Simulation summary

With r²SCAN, we obtain for Cu3S3SeV [#160] an E_form of -0.68 eV/atom. With r²SCAN, we obtain for CeCo9Ga4 [I4/mcm] an E_form of -0.17 eV/atom. With r²SCAN, we obtain for Sr2GeO4 (strontium orthogermanate) [#11] an E_form of -2.71 eV/atom. Calculations on Ru5Si4Ta [#123] with GGA-PBEsol yield an E_form of -0.66 eV/atom.